{"formula": "Ti2Fe2Rh2SiAl", "sg": "P-4m2", "xc": "r2SCAN", "calculated energy band gap [eV]": 0.0}
{"formula": "monoclinic Rb3CdFe2F9", "sg": "C2, #5", "xc": "r2SCAN+U", "electron effective mass m* [mₑ]": 0.54}
{"formula": "orthorhombic NbNiB2", "sg": "Pnma, #62", "xc": "r2SCAN", "plasma frequency [eV]": 2.92, "Fermi-surface rms average of v_F [×10⁵ m/s]": 3.73, "ρλ [×10⁻¹⁶ Ω m²]": 22.6, "smallest intraband plasma frequency [eV]": 1.92, "maximum plasma energy ħω_p [eV]": 3.63, "ρλ product along the best axis [×10⁻¹⁶ Ω m²]": 15.3}
{"formula": "amorphous La–O (40 at.% La and 60 at.% O)", "case": "Sn_La, average over sites", "xc": "HSE06", "remark": "this method missed its lab check; a learned potential made the glass; only 1 of 6 sites gave a value", "vertical trap level above the valence band edge for q = +1 → 0 [eV]": 4.45, "vertical CTL (+1 → 0) depth from the CBM [eV]": 0.36}